Simulation summary

r²SCAN gives BaTi₂OTe₂ (P4/mmm, no. 123) a unit cell volume (6 atoms) of 141.2 Å³.

r²SCAN gives Pb5Se2Te3 (I4/mmm) a unit cell volume of 656.0 Å³, a number of atoms in the cell of 20 and a volume per atom of 32.80 Å³.

HSE06+D3 predicts that Zn₃MnO₄ (P3m1, no. 156) has a unit cell volume (8 atoms) of 95.60 Å³.

GGA-PBEsol gives beta-WB (Cmcm, no. 63) a unit cell volume of 82.10 Å³ and a number of formula units Z of 4.

r²SCAN gives LuTlPo2 (R-3m) a unit cell volume (hexagonal axes, 12 atoms) of 433.5 Å³ and a volume per atom of 36.12 Å³.

MACE-MPA-0 (a learned potential that was trained on PBE), at its own relaxed structure and not DFT's gives La₅Ge₃ (P6₃/mcm, no. 193) a unit cell volume (Z = 2) of 478.7 Å³.

PET-OMat-S (machine-learned potential) predicts that BaSrAsI (R3m, no. 160) has a unit cell volume (hexagonal axes) of 478.5 Å³ and a number of formula units Z of 3.

GGA-PBEsol gives SnPb₂O₆ (C2/m, no. 12) a unit cell volume (Z = 2) of 254.0 Å³ and a volume per atom of 14.11 Å³.

r²SCAN predicts that Y₆Se₅S (C2/m, no. 12) has a unit cell volume (24 atoms) of 565.7 Å³.

PET-OMAD-S (machine-learned potential) gives PbSnS₂ (R3̄m, no. 166) a unit cell volume (hexagonal axes) of 295.7 Å³ and a number of atoms in the cell of 12.

rev-vdW-DF2 gives HP3-SiS₂ a unit cell volume of 260.3 Å³, a number of atoms in the cell of 12 and a volume per atom of 21.69 Å³.

GGA-PBEsol gives Fe₅NiO₈ (R3̄m, no. 166) (remark: not the ground state) a unit cell volume (hexagonal axes) of 431.5 Å³ and a number of formula units Z of 3.

PET-OMat-S+D3(BJ) (machine-learned potential) gives KNaH2S2 (Pm) a unit cell volume (6 atoms) of 116.9 Å³ and a volume per atom of 19.49 Å³.

GGA-PBEsol gives Cu₄Rh₂TiAl₅ (I4/mmm, no. 139) a unit cell volume of 315.0 Å³, a number of atoms in the cell of 24 and a volume per atom of 13.13 Å³.

HSE predicts that AgAlS₂ (P4̄m2, no. 115) has a unit cell volume of 85.19 Å³, a number of atoms in the cell of 4 and a volume per atom of 21.30 Å³.

GGA-PBE predicts that ZrFe₆Ga₆ (Immm, no. 71) has a unit cell volume (Z = 2) of 360.4 Å³.

r²SCAN gives TaMo₄ (I4/m, no. 87) a unit cell volume of 161.0 Å³ and a number of atoms in the cell of 10.

GGA-PBEsol predicts that MgCdZn₄O₆ (C2/m, no. 12) has a unit cell volume (Z = 2) of 246.6 Å³.

r²SCAN predicts that MoNbO4 (P-421m) has a unit cell volume (Z = 2) of 136.8 Å³ and a volume per atom of 11.40 Å³.

r2SCAN+rVV10 gives BaRuAsO₆ (P312, no. 149) (remark: not the ground state) a unit cell volume (9 atoms) of 127.6 Å³.

r²SCAN gives Sc2AuGa (P4/mmm) a unit cell volume of 76.52 Å³ and a number of formula units Z of 1.

GGA-PBEsol gives Ti₃Ir₃GeSi₂ (P6̄, no. 174) a unit cell volume of 130.4 Å³ and a number of formula units Z of 1.

r2SCAN+rVV10 gives ZrGeSb (P4/nmm, no. 129) a unit cell volume of 125.8 Å³ and a number of atoms in the cell of 6.

PET-OMat-S (machine-learned potential) gives BaEu₄Y₄ (I4/mmm, no. 139) a unit cell volume (Z = 2) of 686.3 Å³.